| Formula | Space group | Case | Method | Remark | Result |
|---|---|---|---|---|---|
| Co5 Ti6 Zn1 | Immm | - | r²SCAN | - | states at the Fermi level 0.59 per eV per atom |
| D019 WCo3 | - | absolute temperature 600 K | r²SCAN | metallic, and in good metals electrons carry most of the heat; the lattice part leaves out scattering by electrons, so may be too high | lattice thermal conductivity (a) 8.1 W/(m K); lattice thermal conductivity (b) 8.1 W/(m K); lattice thermal conductivity (c) 11 W/(m K) |
| Cd1 Na2 Sb2 Yb1 | Pmc21 | - | r²SCAN+SOC | The undoped crystal's own electrons and holes change the coefficient by 10 μV/K or more up to 10²¹ per cm³ at 300 K, up to 10²¹ at 600 K and up to 10²¹ at 900 K, and the second set's often at heavier doping and lower temperature too. Those values, of which some even have their sign reversed, hang on the overlap, and on giving electrons and holes the same relaxation time. r2SCAN can close a real gap. HSE06 gives these bands a gap of 0.68 eV; The holes are so heavy that they may hop rather than move in bands, which the calculation assumes | undoped conductivity over relaxation time (a, 300 K) 9.4 ×10¹⁸ per Ω m s; undoped conductivity over relaxation time (a, 600 K) 34 ×10¹⁸ per Ω m s; undoped conductivity over relaxation time (a, 900 K) 60 ×10¹⁸ per Ω m s; undoped conductivity over relaxation time (b, 300 K) 8.6 ×10¹⁸ per Ω m s; undoped conductivity over relaxation time (b, 600 K) 25 ×10¹⁸ per Ω m s; undoped conductivity over relaxation time (b, 900 K) 44 ×10¹⁸ per Ω m s |
| 4H-SiC | - | Mg at the Si position complexed with O at the C position | HSE06 | - | transition level above valence band (+1/0) 0.31 eV; transition level below conduction band (+1/0) 2.83 eV; transition level above valence band (0/-1) 3.04 eV; transition level below conduction band (0/-1) 0.10 eV |
| Co4 Mo1 Pt1 | F-43m | - | r²SCAN | - | site moments (Mo) -0.75 μB; site moments (Co) 1.89 μB |
| Ge1 Pb4 S4 Se1 | R3m | - | PBEsol | without LO-TO splitting | highest zone-center phonon 237 cm⁻¹ |
| Al2 Cu2 S3 Se1 | C2 | - | DD-r²SCANH with spin-orbit coupling | - | excess of the least direct gap over the band gap by DD-r2SCANH 0.00 eV |
| Ac1 O6 Pt1 Pu1 | P-31c | - | r²SCAN | - | effective density of valence states at 300 K 7.7e+20 per cm³; distance to the next valence band of its spin 0.00 eV; distance to the valence top of the other spin 0.24 eV |
| Co3 Ir1 | P63/mmc | - | r²SCAN | - | unscreened plasma energy of free electrons 5.56 eV; least unscreened plasma energy over polarisations 5.20 eV; plasmonic quality −ε1/ε2 at 633 nm 0.09; sunlight absorbed by an opaque piece 33 %; daylight through a 10 nm film 10 %; mean interband ε2 from 800 to 2500 nm 35 |
| Sn5O6 | P21/c | holes | HSE06+SOC | - | highest power factor over relaxation time (300 K) 14 ×10¹⁰ W/(m K² s); highest power factor over relaxation time (600 K) 27 ×10¹⁰ W/(m K² s); highest power factor over relaxation time (900 K) 35 ×10¹⁰ W/(m K² s) |
| Cd2 Fe1 Ge1 O4 | P1 | absolute temperature 300 K | r²SCAN+U | - | lattice thermal conductivity (a) 1.3 W/(m K); lattice thermal conductivity (b) 1.3 W/(m K); lattice thermal conductivity (c) 1.2 W/(m K) |
| C12H14N4S2 | P-1 | - | r²SCAN+rVV10 | - | electrons per atom (filled shells, S 3p) 3.9; band centre from the valence band top (filled shells, S 3p) -2.68 eV |
| Lu2Ti2O7 | C2/m | - | r²SCAN | - | static dielectric constant 13.5 |
| PbBi2Te4 on In2Se3-tet | - | - | HSE06 with r²SCAN's spin-orbit shift | - | calculated lower sheet's gap 1.50 eV |
| TlNiIO6 | P312 | - | HSE06 | - | calculated band gap 0.85 eV |
| Ni4PdN | C2/c | - | r²SCAN | - | mean Bader basin volume (Ni) 10.3 Å³; mean Bader basin volume (Pd) 15.4 Å³; mean Bader basin volume (N) 7.4 Å³ |
| ordered Mg0.25Zn0.75Cu | P4/mmm | In at the Zn position (site 3 of 3), 1/12 substitution | r²SCAN | - | substitution energy 0.44 eV |
| Bi3SbS2Te4 | R3m | -1.2% biaxial strain in the (0001) plane | HSE06+D3 | - | volume 30.6 Å³ per atom |
| Li3 Nb1 S3 Se1 | R3m | - | PET-OMat-S (machine-learned potential) | without LO-TO splitting | highest zone-center phonon 466 cm⁻¹ |
| As2 Ni7 Sb1 | I4/mmm | - | r²SCAN | - | colour CIELAB (L*) 78; colour CIELAB (a*) -2; colour CIELAB (b*) 15; colour CIELAB (C*) 15 |
| Br2 C3 O3 Ru1 | C2/m | - | r²SCAN+rVV10 | - | nearest neighbours (C–O) 1.14 Å; nearest neighbours (Ru–C) 1.88 Å; nearest neighbours (Ru–Br) 2.57 Å |
| CoPt2Ni | P2/m | - | HSE06 | - | volume 13.7 Å³ per atom |
| CsHg2AlS4 | I222 | - | r²SCAN+rVV10 | - | electron density of states mass 0.34 m_e; effective density of conduction states at 300 K 4.9e+18 per cm³; distance to the next conduction band 2.27 eV; hole mass 2.9 m_e; hole density of states mass 3.1 m_e; effective density of valence states at 300 K 1.4e+20 per cm³ |
| ZnAlCrO4 | Imma | at 300 K | r²SCAN+U | - | median free path (heat carriers) 150 nm; median speed (heat carriers) 4.2 km/s; median lifetime (heat carriers) 30 ps |